Simulation summary

Compound; Symmetry; Method; Result
Si6Tc7U4; No. 229; r2SCAN; "unscreened plasma frequency 2.27 eV; square root of the mean-square Fermi velocity 2.77 ×10⁵ m/s; ρ_0 × λ 31.1 ×10⁻¹⁶ Ω m²; spin polarisation of the current -59 %"
O7Si2ThYb; No. 5; r2SCAN; formation energy per atom -3.39 eV per atom